DFT results

compound, space group, method, remark, result
C15 LaRu2, Fd-3m, LAK, -, net moment 2.11 μB/formula unit
AlNbBr8, Cmcm, r²SCAN+rVV10, -, total magnetic moment 0.00 μB per formula unit
Ga2La3Se7, "P3, no. 143", r²SCAN+rVV10, -, total magnetic moment per formula unit 0.00 μB
Cu3InS4, "P-4m2, no. 115", GGA-PBEsol, -, magnetic moment per formula unit 0.00 μB
C4Ti3W, "P4/mmm, no. 123", r2SCAN meta-GGA, -, total magnetic moment per formula unit 0.00 μB
Br4Sn, "P21/c, no. 14", r²SCAN+rVV10, -, magnetic moment 0.00 μB per formula unit
InN3Th2, "P3m1, no. 156", r2SCAN meta-GGA, -, total magnetic moment 0.00 μB per formula unit
HfO6RuSr2, "C2/m, no. 12", DFT-LDA, another spin order may be lower, magnetic moment per formula unit 2.00 μB
As2CsW2, "I4/mmm, no. 139", r2SCAN meta-GGA, -, magnetic moment 0.00 μB/formula unit
La3Pt4, "I-43d, no. 220", GGA-PBE, -, net magnetic moment 0.00 μB per formula unit
Ag2BaGeS4, "I222, no. 23", r2SCAN meta-GGA, -, total magnetic moment 0.00 μB per formula unit
N6Sr, "Fddd, no. 70", HSE06 hybrid DFT, -, total magnetic moment per formula unit 0.00 μB
B4CoNi7, "Amm2, no. 38", SOGGA, another spin order may be lower, magnetic moment 0.70 μB per formula unit
AgAl4F24Na11, "R3, no. 146", r2SCAN meta-GGA, -, total spin moment 0.00 μB per formula unit
CoMgO2, "P21/m, no. 11", r²SCAN+U, -, total spin moment per formula unit 0.00 μB
UO3, P6/mmm, r²SCAN+U, -, magnetic moment per formula unit 0.00 μB
Mn3AsS2, Cmcm, r2SCAN meta-GGA, -, magnetic moment 0.00 μB/formula unit
Br3V, "C2/m, no. 12", rVV10, -, magnetic moment 2.0 μB per formula unit
F8LuNi2, "I-42m, no. 121", r2SCAN meta-GGA, another spin order may be lower, total magnetic moment 5.00 μB/formula unit
O5TiTl2, "Pnma, no. 62", r²SCANh, -, magnetic moment 0.00 μB per formula unit
BaK, "Cmcm, no. 63", GGA-PBE, -, magnetic moment 0.00 μB/formula unit
BaNaNbO6Tc, "F-43m, no. 216", r2SCAN meta-GGA, -, net magnetic moment 0.00 μB per formula unit
Ga2Sc5Te, "I4/mcm, no. 140", r2SCAN meta-GGA, -, magnetic moment 3.0 μB/formula unit
rock-salt EuO, -, PBE+U, -, total spin moment per formula unit 7.0 μB